DFT results

MgCdZnS3 (space group R3m) / HSEsol / unit cell volume (hexagonal axes) 396.7 Å³ / number of formula units Z 3 / volume per atom 22.04 Å³
PdCuAg (space group C2/m) / DFT (r2SCAN) / volume of the conventional unit cell 175.0 Å³ / number of atoms in the cell 12
In (space group P-6m2) / r2SCAN+rVV10 / volume of the conventional unit cell 967.9 Å³ / number of atoms in the cell 37
Ag3Cl2Br (space group P-6m2) / revPBE+D3(BJ) / unit cell volume (6 atoms) 131.7 Å³